DFT results

r²SCAN+rVV10 run on tetragonal TlNd5Se4 (I4/m, tetragonal) finished: unit-cell volume = 553.0 Å³, number of atoms in the cell = 20, volume per atom = 27.65 Å³
DFT (PBEsol) run on rhombohedral Co2NiAl2 (R3m, rhombohedral) finished: unit cell volume (hexagonal axes, 15 atoms) = 170.5 Å³
DFT (PBEsol) run on trigonal AlWCO (P3m1, trigonal) finished: volume of the conventional unit cell (4 atoms) = 46.21 Å³
r2SCAN meta-GGA run on tetragonal Ba2ZrTaO6 (P4/mmm, tetragonal) finished: unit cell volume (10 atoms) = 143.1 Å³